Simulation summary

r²SCAN predicts that Ir2MnW [I4/mmm] has a states at the Fermi level per eV per atom of its element (W 5d) of 0.62, a states at the Fermi level per eV per atom of its element (Mn 3d) of 0.64 and a states at the Fermi level per eV per atom of its element (Ir 5d) of 0.53.
r²SCAN predicts that Ca2PtSn2 [C2/m] has a states at the Fermi level per eV per atom of its element (Ca 3d) of 0.25, a states at the Fermi level per eV per atom of its element (Pt 5d) of 0.23, a states at the Fermi level per eV per atom of its element (Sn 5s) of 0.023 and a states at the Fermi level per eV per atom of its element (Sn 5p) of 0.40.
r²SCAN gives B2FeTi2 [P4/mbm] a states at the Fermi level per eV per atom of its element (Ti 3d) of 0.50, a states at the Fermi level per eV per atom of its element (Fe 3d) of 0.58 and a states at the Fermi level per eV per atom of its element (B 2p) of 0.10.
r²SCAN predicts that Ca3GaN [Pm-3m] has a states at the Fermi level per eV per atom of its element (Ca 3d) of 0.36, a states at the Fermi level per eV per atom of its element (Ga 4s) of 0.017, a states at the Fermi level per eV per atom of its element (Ga 4p) of 1.61 and a states at the Fermi level per eV per atom of its element (N 2p) of 0.18.
r²SCAN gives Nb6CS2 [P21/c] a states at the Fermi level per eV per atom of its element (Nb 4d) of 0.62, a states at the Fermi level per eV per atom of its element (C 2p) of 0.11 and a states at the Fermi level per eV per atom of its element (S 3p) of 0.062.
r²SCAN gives Al4PdPtSr2 [Amm2] a states at the Fermi level per eV per atom of its element (Sr 4d) of 0.49, a states at the Fermi level per eV per atom of its element (Pd 4d) of 0.14, a states at the Fermi level per eV per atom of its element (Pt 5d) of 0.18 and a states at the Fermi level per eV per atom of its element (Al 3p) of 0.44.
r²SCAN gives Sr2ZnIn4Ga3 [P-4m2] a states at the Fermi level per eV per atom of its element (Sr 4d) of 0.23, a states at the Fermi level per eV per atom of its element (Zn 3d) of 0.007, a states at the Fermi level per eV per atom of its element (In 5s) of 0.058, a states at the Fermi level per eV per atom of its element (In 5p) of 0.23, a states at the Fermi level per eV per atom of its element (Ga 4s) of 0.034 and a states at the Fermi level per eV per atom of its element (Ga 4p) of 0.22.
r²SCAN+rVV10 gives AlCY [Cmcm] a states at the Fermi level per eV per atom of its element (Y 4d) of 0.16, a states at the Fermi level per eV per atom of its element (Al 3p) of 0.076 and a states at the Fermi level per eV per atom of its element (C 2p) of 0.093.